Simulation summary

1. CaTaIr₂Al (I-4m2, No. 119): r²SCAN bulk resistivity times mean free path along the axis where the product is largest 16.1 ×10⁻¹⁶ Ω m²
2. Cd₆SSe₅ (Cmmm, No. 65), neutral Cd-site vacancy (V_Cd) (site 4 of 4), supercell of 24 atoms: r²SCAN mean radial displacement of the defect's first coordination shell (positive outward) 0.110 Å, max. displacement of host atoms 0.187 Å
3. Y₃CrC₃ (Cmcm, No. 63): r²SCAN average volume per atom 16 A^3/atom
4. BaSr₃Pt₈ (R3m, No. 160): r²SCAN spectral reflectance R(λ) at 450 nm 47 %, spectral reflectance R(λ) at 550 nm 62 %, spectral reflectance R(λ) at 633 nm 63 %, spectral reflectance R(λ) at 650 nm 63 %
5. Ta₃AuC₂ (P6₃/mmc, No. 194): r²SCAN electric field gradient Vzz at C 0.44 ×10²¹ V/m², C quadrupolar asymmetry parameter ηQ 0.00
6. Cs₂SrCo₃F₁₂ (C2/m, No. 12): r2SCAN+U computed smallest direct band-gap energy Eg,dir 0.57 eV
7. CsCl-type NdHg: r²SCAN (remark: 4f moments left out) logarithmic volume derivative of the magnetic moment 0.43
8. Cu3SbTe4 (I-42m): r2SCAN+rVV10 bulk resistivity times mean free path along the axis where the product is largest 67.0 ×10⁻¹⁶ Ω m²
9. Hf₄C₂BiSb (P-6m2, No. 187): r²SCAN average volume per atom 18 A^3/atom
10. Ca₂ZrTiO₆ (P2₁/c, No. 14): r²SCAN elastic constant C46 5.6 GPa
11. Al₂Se₂BrCl (Cm, No. 8): r2SCAN+rVV10 electron density-of-states effective mass 1.8 m₀, CB effective density of states at room temperature 5.9e+19 cm^-3, energy separation between the two lowest conduction bands 0.46 eV, hole effective mass mh* 1.8 m₀, hole density-of-states effective mass 2.9 m₀, effective density of states at the valence band edge at room temperature 1.2e+20 cm^-3
12. Mg₂Pb₃S₃Se₂ (R-3m, No. 166), -1% (10-10) biaxial strain: r²SCAN (remark: without LO-TO splitting) highest optical phonon frequency at Γ 305 cm-1